{"formula": "AgLi2PS4", "sg": "I-42m, No. 121", "xc": "DFT (PBEsol)", "remark": "without LO-TO splitting", "highest phonon wavenumber at q = 0 (without LO–TO splitting) [cm^-1]": 523}
{"formula": "MoZr8", "sg": "I4/mmm, No. 139", "xc": "hybrid DFT (HSE06)", "ΔH_f [eV atom⁻¹]": 0.14}
{"formula": "BaCaO6Ti2", "sg": "R3, No. 146", "xc": "DFT (r2SCAN)", "density [g/cc]": 4.669, "mean nearest-neighbour distance [angstrom]": 2.004, "lattice parameter a [angstrom]": 5.365, "lattice parameter c [angstrom]": 15.80, "average distance between Ca and its 6 nearest neighbours [angstrom]": 2.366, "average distance between Ba and its 6 nearest neighbours [angstrom]": 2.695}
{"formula": "CrNiO6Te", "sg": "P-31c, No. 163", "xc": "r2SCAN+U", "remark": "has imaginary modes", "largest imaginary phonon frequency [cm^-1]": -393}
{"formula": "Ni2VZn", "sg": "Cmmm, No. 65", "xc": "AM05", "D(E) averaged from about 0.4 eV below to about 0.4 eV above E_F [states/eV per atom]": 0.725}
{"formula": "Cu2SnTe3", "sg": "Imm2, No. 44", "xc": "r2SCAN+rVV10", "equilibrium crystal shape (ECS) elongation": 1.02, "degree of flatness of the equilibrium particle shape": 1.01, "fraction of the Wulff shape covered by the predominant {hkl} family [%]": 33, "weighted surface energy of the Wulff shape [J/m²]": 0.451, "energy of formation for a particle 5 nanometres in size [eV atom⁻¹]": -0.049, "ECS sphericity": 0.94}
{"formula": "CrB-type ScSi", "sg": "Cmcm", "xc": "DFT (r2SCAN)", "mean interband contribution to Im ε between 800 and 2500 nm": 19.2, "spectrally averaged (700–1350 nm) volume-normalised absorption of a small nanosphere in water [μm² per μm³]": 7.7, "spectrally averaged (400–700 nm) volume-normalised absorption of a small nanosphere in water [μm² per μm³]": 12.8}
{"formula": "Ag5Br8Na", "sg": "I-4, No. 82", "xc": "r2SCAN+rVV10", "interband ε_2 at 3 eV": 0.35, "interband ε_2 at 5 eV": 3.2}
{"formula": "Ag2FeMg", "sg": "P4/mmm, No. 123", "xc": "DFT (r2SCAN)", "density [g/cc]": 7.57, "ΔE vs. competing phases [meV/atom]": 67, "energy of cohesion [eV atom⁻¹]": 3.08, "DOS(E_F) [per eV per atom]": 0.44}
{"formula": "amorphous Ge38As15Se24Te23", "xc": "r2SCAN+rVV10", "remark": "a learned potential made the glass", "density [g/cc]": 4.941, "Young's modulus E [GPa]": 25.524, "mean coordination": 2.925, "average bond distance [angstrom]": 2.527, "formation energy per atom (E_form) [eV atom⁻¹]": -0.018}
{"formula": "Ca3La2Si4 (11-1) surface", "sg": "P2_1/c, No. 14", "case": "a half-occupied layer of Ca termination above La", "xc": "DFT (r2SCAN)", "surface energy σ [J/m²]": 0.98}
{"formula": "niobium tetrabromide", "sg": "C2/m, No. 12", "case": "T/K = 300", "xc": "r2SCAN+rVV10", "a-axis lattice thermal conductivity of a single 100 nm grain [W/m·K]": 0.56, "b-axis lattice thermal conductivity of a single 100 nm grain [W/m·K]": 3.6, "intragranular κ_lat along the c axis (grain size 100 nm) [W/m·K]": 0.56}